hybrid DFT (HSE06) predicts that the (-111) surface of Cu4NiSi2S7 (P1) (ending in S over Ni, from the bulk band edges) has a surface ionization energy of 6.13 eV.
DFT (r2SCAN) predicts that the (01-12) surface of AgBiS2 (R-3m) (ending in half a plane of S over AgBi, from the bulk band edges) has a surface ionization energy of 5.32 eV.
HSE03 gives the Pb₂HgO₂Cl₂ (110) surface (C2/m) (7.3-Å-thick slab) a surface ionization energy of 7.30 eV.
hybrid DFT (HSE06) predicts that the (110) surface of Pb7SnTe8 (Fm-3m) (ending in half a plane of Pb4Te4 over Pb3SnTe4, from the bulk band edges) has a surface ionization energy of 4.41 eV.
hybrid DFT (HSE06) predicts that the scheelite-type LiBiF₄ (112) surface (F-terminated, with 2 F beneath, from the bulk band edges) has a surface ionization energy of 8.49 eV.
DFT (r2SCAN) gives the PbFCl-type NdOCl (103) surface (Cl-terminated, with NdO beneath, from the bulk band edges) (remark: 4f levels left out) a surface ionization energy of 6.59 eV.
DFT (r2SCAN) predicts that the (210) surface of BaCu2S2 (Pnma) (ending in S over S and Ba, from the bulk band edges) has a surface ionization energy of 4.17 eV.
hybrid DFT (HSE06) gives the CsBa₂Cr₂F₁₁ (101) surface (I4/mmm) (terminated by half a layer of Cs, with 2 F beneath, from the bulk band edges) a surface ionization energy of 6.90 eV.
r2SCAN+rVV10 gives the AgInGa₄Te₈ (100) surface (C2) (terminated by Te (out of GaTe₂), with GaTe (out of GaTe₂) and Te beneath, from the bulk band edges) a surface ionization energy of 5.28 eV.
HSE12 gives the (11-20) surface of ZnHfN2 (P3m1) (8.1 Å film) a surface ionization energy of 5.06 eV.
hybrid DFT (HSE06) gives the ZnGaON (010) surface (Pca2₁) (ZnO-terminated, with GaN beneath, from the bulk band edges) a surface ionization energy of 6.23 eV.
hybrid DFT (HSE06) predicts that the SrCu₂O₂ (001) surface (I4₁/amd) (terminated by half a layer of SrO₂, with 2 Cu beneath, from the bulk band edges) has a surface ionization energy of 4.47 eV.
hybrid DFT (HSE06) predicts that the ordered BeTe₀.₇₅Se₀.₂₅ (001) surface (P4̄m2) (terminated by half a layer of Be, with Se beneath, from the bulk band edges) has a surface ionization energy of 5.66 eV.
hybrid DFT (HSE06) gives the MnSb₂O₄ (210) surface (P4₂/mbc) (SbO₂-terminated, with SbO₂, O, Sb (out of SbO), O, Mn₂Sb₂, O, O, O (out of SbO), O, 2 O (out of SbO₂), Sb (out of SbO₂) and 2 Mn beneath, from the bulk band edges) a surface ionization energy of 6.44 eV.
hybrid DFT (HSE06) gives the Ca₃MgTe₄ (001) surface (P4/mmm) (CaTe-terminated, with MgTe beneath, from the bulk band edges) a surface ionization energy of 4.47 eV.
hybrid DFT (HSE06) gives the α-Ga₂O₃ (0001) surface (R3̄c) (Ga-terminated, with 3 O beneath, from the bulk band edges) a surface ionization energy of 7.73 eV.
hybrid DFT (HSE06) gives the ordered Ba₀.₂₅Sr₀.₇₅O (201) surface (Cmmm) (BaSr₃O₄-terminated, with BaSr₃O₄ beneath, from the bulk band edges) a surface ionization energy of 4.27 eV.
r2SCAN+rVV10 predicts that the RuTeS (001) surface (Pbca) has a surface ionization energy of 4.65 eV.
DFT (PBEsol) predicts that the (110) surface of Ba2Se3 (I41md) (12.8 Å film) has a surface ionization energy of 4.63 eV.
r2SCAN+rVV10 gives the V₂O₅ (001) surface (C2/m) (O-terminated, with V beneath, from the bulk band edges) a surface ionization energy of 8.75 eV.
hybrid DFT (HSE06) gives the Bi₂MnCrO₆ (110) surface (P1) (O-terminated, with O and O beneath, from the bulk band edges) a surface ionization energy of 5.13 eV.
hybrid DFT (HSE06) predicts that the NdHO (100) surface (P4/nmm) (Nd₂H₂O₂-terminated, with HO beneath, from the bulk band edges) (remark: 4f levels left out) has a surface ionization energy of 4.46 eV.
optB88-vdW gives the (100) surface of BaCaZnP2 (Cmc21) (4.2 Å film) a surface ionization energy of 2.67 eV.
hybrid DFT (HSE06) predicts that the (110) surface of Ag2SnTe2S (Cmc21) (ending in SnTeS over Ag, from the bulk band edges) has a surface ionization energy of 5.50 eV.